Computed values

With r²SCAN, we obtain for SrPt2 in No. 227 an ε_2 at 3 eV excluding the intraband (Drude) term of 9.0 and an ε_2 at 5 eV excluding the intraband (Drude) term of 7.5.

With HSE06, we obtain for Zr6Ga2P in P-62m a heat of formation of -0.8 eV per atom.

Calculations on P63/mmc MoTe2(0001) on R3m CsGeI3(11-20) with r2SCAN+rVV10 with HSE06 band edges yield a barrier height for holes going from MoTe2 to CsGeI3 of 0.27 eV and a barrier height for electrons going from CsGeI3 to MoTe2 of 0.41 eV.

Calculations on La2Y4Li5Ag in No. 139 with vdW-DF2 (remark: doubtful: it includes the strain energy of another functional's geometry) yield a heat of formation of 0.0 eV per atom.

Calculations on PbBr3 in No. 12 with r2SCAN+rVV10 yield an electron effective mass at 8° from [10−1] of 0.84 m_e, an electron m* (∥ b) of 2.8 m_e and an electron effective mass at 6° from [101] of 39 m_e.

Calculations on ThAgPO in P4/nmm with r²SCAN yield a root-mean-square displacement of oxygen along the c axis at 298 K of 0.084 Å and an rms thermal displacement of O atoms normal to the c axis at 298 K of 0.075 Å.

Calculations on substitutional sulfur on the phosphorus site in BaSi2P2 in No. 105 with HSE06 (remark: further charges may be stable) yield a (−1/+1) thermodynamic transition level above the valence band edge of 1.29 eV and a (−1/+1) thermodynamic transition level below the conduction band edge of 0.05 eV.

Calculations on CsCdTiCl6 in No. 5 with r2SCAN+U+rVV10 yield an E_hull of 47 meV per atom and a calculated density of 2.91 g/cm³.

Calculations on Ca3Rh4Al12 in No. 194 with r²SCAN (remark: metallic, and in good metals electrons carry most of the heat) yield a Pugh's ductility index (B/G) of 1.50, a longitudinal speed of sound of 6.97 km/s, a shear-wave speed c_s of 4.14 km/s, a mean sound velocity v_m of 4.58 km/s, a Debye temperature (Θ_D) of 532 K and a κ_L,min of 1.3 W/(m K).

With r²SCAN, we obtain for Ba2PdPtAu6 in No. 12 a bare Drude plasma energy of 3.66 eV, a lowest of the three principal unscreened plasma energies of 3.15 eV, an absorptance averaged over the solar spectrum in the opaque limit of 50 %, a daylight transmittance of a 10 nm film of 25 %, a width of the hyperbolic region of 0.00 eV and an average interband ε₂ between 800 and 2500 nm of 16.

With r2SCAN with HSE06 band edges, we obtain for substitutional lithium on the zinc site in Zn2TaN3 in No. 36 (reservoirs: phases into which the host would decompose) (remark: further charges may be stable) a formation energy with the Fermi level at midgap of 1.28 eV.

Calculations on Cs2AgPuI6 in C2/m with HSE06 yield a calculated band gap of 2.6 eV.

Calculations on Al2TeS2 in No. 9 with GGA-PBEsol yield an isotropic aggregate V_P of 4.412 km/s, an aggregate shear-wave velocity V_S of 2.535 km/s and a Debye characteristic temperature from elastic data of 291.0 K.

Calculations on Sr2PtAg3 in No. 8 with r²SCAN yield a C11 of 85.4 GPa, a C12 of 44.5 GPa, a C13 of 43.2 GPa, a C22 of 97.2 GPa, a C23 of 53.7 GPa and a C33 of 70.2 GPa.

With r²SCAN, we obtain for MgMoNi14 in No. 123 an unscreened plasma frequency of 3.04 eV, a root mean square (RMS) electron velocity on the Fermi surface of 2.07 ×10⁵ m/s, a resistivity–mean free path product (ρλ) of 14.9 ×10⁻¹⁶ Ω m², a lowest plasma frequency ω_p of 2.21 eV, a maximum plasma energy ħω_p of 3.38 eV and a figure of merit ρλ along the optimal transport axis of 12.8 ×10⁻¹⁶ Ω m².

With r²SCAN, we obtain for HfZr2Cu in No. 123 (at the lattice parameters of HfZr2Ag) a mean NN distance of 3.003 Å and a Cu-site bond length averaged over the 12 nearest neighbours of 3.024 Å.

With r2SCAN shifted to the HSE06 gap, we obtain for AgB2S4O16 in P-1 a n_∞ of 1.65, a clamped-ion dielectric permittivity ε(∞) of 2.72, a n(589 nm) of 1.71, a long-wavelength birefringence of 0.133, an optical birefringence at 589 nm of 0.222 and a lowest photon energy with direct absorption coefficient α_dir ≥ 1 μm⁻¹ of 2.63 eV.

Calculations on rock-salt CaO in Fm-3m (-3% biaxial strain in the (111) plane) with MS0 yield an E_strain of 21.68 meV per atom and an average in-plane stress (tensile positive) of -8.288 GPa.

With r2SCAN+rVV10, we obtain for C13H15ClMoO3 in P-1 an absolute value of the nuclear quadrupole coupling constant of chlorine of 36.2 MHz and a highest Cl NQR frequency of 18.1 MHz.

With r2SCAN+SOC, we obtain for Ca4Hf4O11 in No. 6 (remark: The undoped crystal's own electrons and holes change the coefficient by 10 μV/K or more up to 10¹⁸ per cm³ at 900 K, and the second set's often at heavier doping and lower temperature too. Those values hang on the gap, and on giving electrons and holes the same relaxation time. r2SCAN usually makes a gap too narrow. HSE06 gives these bands a gap of 1.52 eV) an intrinsic σ/τ at 600 K of 0.00055 ×10¹⁸ per Ω m s and an intrinsic σ/τ at 900 K of 0.020 ×10¹⁸ per Ω m s.

With r2SCAN+rVV10, we obtain for Ca4P2Se in No. 227 a heat of formation of -1.5 eV per atom.

With GGA-PBEsol, we obtain for indium monobismuthide (InBi) in No. 129 (+4.5% biaxial strain in (100), no Poisson relaxation) a near-Fermi-level density of states (DOS, window half-width ≈ 0.2 eV) of 0.309 states/eV per atom, an E_strain of 29.46 meV per atom and an average in-plane stress (tensile positive) of 3.122 GPa.

With r²SCAN, we obtain for FeSn3Se in No. 221 an electron band mass of 0.40 m_e.

Calculations on KSmTe2 in No. 166 (at T = 300 K) with r2SCAN+rVV10 yield a median phonon mean free path for heat conduction of 20 nm, a median group velocity v_g of the heat carriers of 1.4 km/s and a median τ_ph (heat carriers) of 13 ps.

With rVV10, we obtain for CuPbSeTe in Pmc21 (on the lattice of SnPbSeTe) a near-Fermi-level density of states (DOS, window half-width ≈ 0.4 eV) of 0.789 states/eV per atom and a highest Gamma-point phonon wavenumber of the calculated cell of 204.6 cm⁻¹.

With r²SCAN, we obtain for Hf2Mn in No. 63 a Hf 5d orbital occupancy per atom of 3.2, an E_F-referenced center of mass of the occupied Hf 5d partial DOS of -1.82 eV, a Mn 3d orbital occupancy per atom of 5.5 and an E_F-referenced center of mass of the occupied Mn 3d partial DOS of -2.83 eV.

Calculations on p-type carriers in LaOSe in No. 64 with HSE06+SOC yield a maximum power factor divided by relaxation time at room temperature of 8.4 ×10¹⁰ W/(m K² s), a maximum power factor divided by relaxation time at 600 K of 17 ×10¹⁰ W/(m K² s) and a maximum power factor divided by relaxation time at 900 K of 25 ×10¹⁰ W/(m K² s).

Calculations on calcium dihydroxide (Ca(OH)2) in No. 164 with r2SCAN+rVV10 yield an O 2p orbital occupancy per atom of 5.2, a normalized first moment of the occupied O 2p projected density of states about the VBM of -1.74 eV, a H 1s orbital occupancy per atom of 0.3 and a normalized first moment of the occupied H 1s projected density of states about the VBM of -4.60 eV.

Calculations on LaZrSb3 in No. 57 with r2SCAN+rVV10 yield a mean atomic volume of 28 Å^3/atom.

Calculations on Sc2MnRh3 in Cmmm with GGA-PBEsol yield a near-Fermi-level density of states (DOS, window half-width ≈ 0.2 eV) of 0.345 states/eV per atom, a spin polarisation near the Fermi level of 31.18 % and a maximum atom-resolved spin moment of 3.768 μ_B.

With HSE06+SOC, we obtain for barium indium oxide (Ba2In2O5) in No. 123 an intrinsic carrier density at 900 K of 7.1e+15 cm⁻³.

Calculations on C17H17N3O in No. 4 with r2SCAN+rVV10 shifted to the HSE06 gap yield a lowest photon energy with direct absorption coefficient α_dir ≥ 1 μm⁻¹ of 4.50 eV, a calculated onset energy in excess of the band gap E_g of 0.01 eV, a lowest photon energy with direct absorption coefficient α_dir ≥ 10 μm⁻¹ of 4.50 eV, a 589 nm absorption coefficient due to k-conserving transitions of 0.00 per μm and a photovoltaic efficiency limit of a 0.5 μm film from direct optical transitions of 0.0 %.